First-principles data

Compound & Theory & Remark & Result \\
\hline
crystalline W$_3$Mo/HfO$_2$, interfacial oxygen 7 nm⁻² & DFT (r2SCAN) & a learned potential made the glass; this method failed its lab check & WF_eff 4.078 eV \\
Ru/Al$_2$O$_3$ & DFT (r2SCAN) & a learned potential made the glass; this method failed a lab check: effective work function on HfO₂ & WF_eff 4.54 eV \\
crystalline Ti$_3$HfC$_4$/Al$_2$O$_3$, interfacial oxygen 4.5 nm⁻² & DFT (r2SCAN) & a learned potential made the glass; this method failed its lab check & WF_eff 3.849 eV \\
largely disordered CrHf/Al$_2$O$_3$, interfacial oxygen 4.5 nm⁻² & DFT (r2SCAN) & a learned potential made the glass; this method failed its lab check & WF_eff 3.428 eV \\
Ru$_3$Ir/SiO$_2$ & DFT (r2SCAN) & a learned potential made the glass & WF_eff 4.418 eV; vacuum WF of the gate electrode with the dielectric removed 4.578 eV; unrelaxed work of separation 0.771 J/m² \\